* tetragonal Sr2NiO3Cl [P4/nmm]: r2SCAN+U main component V_zz of the EFG tensor at Ni 0.86 ×10²¹ V/m², EFG asymmetry parameter η at the Ni site 0.00, Ni quadrupolar coupling magnitude 3.37 MHz, highest nuclear quadrupole resonance frequency of nickel 1.68 MHz, main component V_zz of the EFG tensor at Cl 0.57 ×10²¹ V/m², EFG asymmetry parameter η at the Cl site 0.00
* normal spinel Zn2SnO4 [Fd-3m], on the lattice of Zn2PbO4: MACE-MPA-0 (machine-learned potential) softest optical mode frequency at q = 0 (negative if unstable) 85.90 1/cm
* monoclinic Ga2S3: PBE0 calculated E_g 3.6 eV; vs lab value: band gap 2.8 eV
* rhombohedral Ta3Ru4Al intermetallic [R-3m], (11-20) surface plane, 10.9 Å thick film: DFT-r2SCAN average distance from each atom to its closest neighbor 2.602 angstrom, vertical distance between the film's topmost and bottommost nuclei 9.057 angstrom, shortest interatomic contact 2.500 angstrom